Simulation summary

Task: estimate the PET-MAD-S 1.6 (machine-learned potential) result for PbLaAlS4 (P21/m).
Answer: conventional cell volume 344.9 Å³, number of formula units Z 2 and volume per atom 24.64 Å³

Task: estimate the LDA result for CaTiIr (P4/nmm).
Answer: cell volume 124.4 Å³ and number of formula units Z 2